DFT results

- NbNO (I4₁md, #109): PET-OMat-S (machine-learned potential) volume of the conventional unit cell (12 atoms) 164.0 Å³
- CrLiNaO₃ (Fddd, #70): r2SCAN+U volume of the conventional unit cell 904.3 Å³, number of atoms in the cell 96, volume per atom 9.420 Å³
- Zn₂MnAs₂ (Ibam, #72): r2SCAN meta-GGA volume of the conventional unit cell 408.6 Å³, number of atoms in the cell 20
- ordered W₀.₅Mo₀.₅Ru (P4/mmm, #123): DFT (PBEsol) volume of the conventional unit cell 57.81 Å³, number of atoms in the cell 4
- Mg2Pt (P6222): PET-OMat-S (machine-learned potential) volume of the conventional unit cell 344.7 Å³, number of formula units Z 6, volume per atom 19.15 Å³
- ReTiLaNaO₆ (P2₁, #4): r2SCAN meta-GGA volume of the conventional unit cell 238.4 Å³, number of atoms in the cell 20
- TiHf₃O₈ (Cmmm, #65): r2SCAN meta-GGA volume of the conventional unit cell 247.2 Å³, number of formula units Z 2, volume per atom 10.30 Å³
- Heusler InPd₂Sc: r2SCAN meta-GGA volume of the conventional unit cell 278.6 Å³, number of formula units Z 4
- TiHfCa₂O₆ (P4/mbm, #127): HSE06 hybrid DFT volume of the conventional unit cell 240.0 Å³, number of formula units Z 2, volume per atom 12.00 Å³
- Pd₄BaGe₄ (I422, #97): r2SCAN meta-GGA volume of the conventional unit cell 364.7 Å³, number of atoms in the cell 18
- B1 CdSe: r2SCAN+rVV10 volume of the conventional unit cell (Z = 4) 181.9 Å³
- NbBiO₃ (P2₁, #4): r2SCAN+rVV10 volume of the conventional unit cell 1264 Å³, number of formula units Z 16